First-principles data

Q: What does r2SCAN+rVV10 give for Fe(110) on hexagonal CdSe(11-20) (remark: this method failed a lab check: work of separation)?
A: The work of separation W_sep is 1.79 J m-2.

Task: estimate the r2SCAN+rVV10 result for Fm-3m NaCl(110) on Pnma LaGaO3(001), fit 2.
Answer: work of separation W_sep 0.959 J m-2, minimum distance across the interface d_min 2.45 Å and interface dipole Δ 0.190 eV

Task: estimate the r2SCAN+rVV10 result for Fm-3m TiN(100) on Pm-3m Ca3SnO(100) (remark: this method failed a lab check: work of separation).
Answer: work of separation W_sep 0.77 J m-2

Q: What does r2SCAN+rVV10 give for P63/mmc Ti2InN(0001) on Fddd TiSi2(010), fit 2?
A: The work of separation W_sep is 4.02 J m-2, the minimum distance across the interface d_min is 2.50 Å and the contact potential difference Φ(Ti2InN) − Φ(TiSi2) is 0.591 eV.

Task: estimate the r2SCAN+rVV10 result for HfTe3(101) on InAs(110), coincidence cell 2 (remark: this method failed a lab check: work of separation).
Answer: work of separation W_sep 0.388 J m-2

Task: estimate the r2SCAN+rVV10 result for InGaO3(0001) on MgF2(101).
Answer: work of separation W_sep 0.83 J m-2, minimum distance across the interface d_min 1.91 Å and interface dipole Δ -0.42 eV

Q: What does r2SCAN+rVV10 give for Ba2BiSbO6(11-20) on BaZrO3(110)?
A: The work of separation W_sep is 2.50 J m-2, the minimum distance across the interface d_min is 2.04 Å and the interface dipole Δ is 0.159 eV.

Task: estimate the r2SCAN+rVV10 result for Ti(0001) on rhombohedral GeTe(11-20) (remark: this method failed a lab check: work of separation).
Answer: work of separation W_sep 2.72 J m-2

Q: What does r2SCAN+rVV10 give for Pm-3m YB6(111) on Im-3m Mo(111)?
A: The work of separation W_sep is 3.24 J m-2, the minimum distance across the interface d_min is 2.06 Å and the contact potential difference Φ(YB6) − Φ(Mo) is 0.0787 eV.

Task: estimate the r2SCAN+rVV10 result for PbTe(110) on CdZnTe2(100) [zincblende (110)], coincidence cell 3.
Answer: work of separation W_sep 0.721 J m-2, minimum distance across the interface d_min 2.85 Å and interface dipole Δ -0.379 eV

Q: What does r2SCAN+rVV10 give for CoPt(001) on Ca2AsI(10-11) (remark: this method failed a lab check: work of separation)?
A: The work of separation W_sep is 1.25 J m-2.

Q: What does r2SCAN+rVV10 give for PrMg(110) on WC(10-10)?
A: The work of separation W_sep is 3.41 J m-2, the minimum distance across the interface d_min is 2.33 Å and the contact potential difference Φ(PrMg) − Φ(WC) is -1.98 eV.

Task: estimate the r2SCAN+rVV10 result for NdSb(100) on Rh(111).
Answer: work of separation W_sep 2.81 J m-2, minimum distance across the interface d_min 2.62 Å and contact potential difference Φ(NdSb) − Φ(Rh) -1.25 eV

Task: estimate the r2SCAN+rVV10 result for Lu2SiO5(10-1) on KHgF3(100).
Answer: work of separation W_sep 1.96 J m-2, minimum distance across the interface d_min 2.06 Å and interface dipole Δ 1.55 eV

Task: estimate the r2SCAN+rVV10 result for P42/mnm IrO2(110) on Pm-3m SrTiO3(100), fit 2 (remark: this method failed a lab check: work of separation).
Answer: work of separation W_sep 2.05 J m-2

Q: What does r2SCAN+rVV10 give for MgCl2(0001) on AgGaTe2(101)?
A: The work of separation W_sep is 0.137 J m-2, the minimum distance across the interface d_min is 3.53 Å and the interface dipole Δ is -0.0656 eV.